Calculated properties

Crystal; Space group; Theory; Unit cell volume (Z = 2) [Å³]; Volume per atom [Å³]
Ta2 Ti1 W3; Cmm2; DFT-HSE06; 199.7; 16.64